Simulation summary

1. KCl$_{3}$(001) surface in P-1, #2, slab thickness = 7.6 Å: r2SCAN calculated minimum vertical band gap 3.077 eV
2. Co$_{5}$Ni$_{4}$Pt in P1, #1: r2SCAN magnetic moment per atom 1.26 μB per atom
3. Ni$_{2}$IrZn in Cmmm, #65: r2SCAN volume-normalized absorption cross section of a small nanosphere in water (400–700 nm) 16 μm²/μm³, volume-normalized absorption cross section of a small nanosphere in water (700–1350 nm) 3.7 μm²/μm³
4. AgIrS$_{2}$ in R-3m, #166: PET-OMat-S (machine-learned potential) lowest optical phonon frequency at Γ (imaginary shown as negative) 62.03 cm^-1
5. MgNiO$_{2}$ in R-3m, #166: r2SCAN+U shear elastic modulus 121 GPa, tensile modulus 300 GPa, Poisson's ratio σ 0.24, density ρ 5.18 g/cm³, bulk modulus 189 GPa, elastic anisotropy index Aᵁ 0.00
6. β-VO(PO$_{4}$): r2SCAN vibrational Helmholtz free energy at 50 K 94 meV/atom, vibrational Helmholtz free energy at 100 K 93 meV/atom, vibrational Helmholtz free energy at 200 K 86 meV/atom, vibrational Helmholtz free energy at 298 K 73 meV/atom, vibrational Helmholtz free energy at 600 K 3 meV/atom, vibrational Helmholtz free energy at 1000 K -141 meV/atom
7. Pd5Pt4Ga4 in I4/m: r2SCAN compression modulus 175 GPa
8. AlSiP in P3m1, #156, ε$_{biax}$ = -4.5% in the (0001) plane: r2SCAN lowest optical phonon frequency at Γ (imaginary shown as negative) 94.76 cm^-1, κ$_{l}$,avg (300 K) 88.48 W/(m·K), κ$_{L}$ perpendicular to c at 300 K 90.65 W/(m·K), lattice thermal conductivity parallel to c (300 K) 84.13 W/(m·K), Tr(κ$_{L}$)/3 at 300 K with zero isotopic mass variance 89.51 W/(m·K)